2D heterostructure HfSeS/WSSe | r2SCAN+rVV10 with HSE06 band edges | conduction-band offset (HfSeS minus WSSe) -1.39 eV
CrNbN in P4/nmm, No. 129 | r²SCAN | slope of ln(magnetic moment) vs. ln(volume) 5.73 | inverse volume compressibility 224 GPa
La₂(HPO₃)₃·H₂O(001) slab in C2/c, No. 15, H termination above O, from the bulk band edges | HSE06 | surface ionization energy 8.2 eV
Ba₂VO₃F in Pmmn, No. 59 | HSE06 | size of the largest magnetic moment inside any vanadium atomic sphere 1.43 Bohr magnetons
CuIn₃As₂Te₂ in P4̄m2, No. 115 | r2SCAN+rVV10 | ΔEf -0.3 eV atom⁻¹
FeP5O15 in P21/m | r2SCAN+U+rVV10 | bulk/shear modulus ratio 1.61 | P-wave velocity VP 4.73 km/s | S-wave velocity VS 2.76 km/s | mean acoustic wave velocity 3.06 km/s | characteristic Debye temperature Θ 378 K | minimum lattice thermal conductivity κ_min 0.98 W/mK
CsGeI₃ in R3m, No. 160 | r2SCAN+rVV10 | principal EFG component Vzz at the Cs site 0.86 ×10²¹ V/m² | η of the EFG at Cs 0.00 | unsigned quadrupole coupling constant (QCC) of Cs 0.071 MHz | highest ν_NQR(Cs) 0.015 MHz | principal EFG component Vzz at the Ge site -1.47 ×10²¹ V/m² | η of the EFG at Ge 0.00
K2AuAgO4 in Amm2, (010) surface, 10.7 Å film | LDA | surface electron affinity 4.0 eV
AgCuF₆ in R3̄, No. 148 | r²SCAN | electron effective mass mn* (density of states) 7.7 m₀ | effective density of states in the conduction band at 300 K 5.3e+20 per cm³ | energy offset of the next same-spin conduction band 0.00 eV | energy distance to the bottom of the conduction band of opposite spin 0.28 eV | mh* 2.1 m₀ | mdh* 3.7 m₀
brannerite-type ZnV₂O₆, diffusion of interstitial Zn, ion charge: 2, path: the easiest | r2SCAN on a learned potential's paths | migration barrier Em 0.38 eV
CuNiO₂ in P6₃/mmc, No. 194 | r²SCAN | Curie temperature 326 K | MFA critical temperature Tc 384 K | θCW 384 K | energy span of the magnon dispersion 292 meV
CuInSe₂ in I4̄2m, No. 121, at 300 K | r2SCAN+rVV10 | cutoff frequency for 50% of the phonon heat transport in 100 nm grains 37 1/cm | cutoff frequency for 90% of the phonon heat transport in 100 nm grains 65 1/cm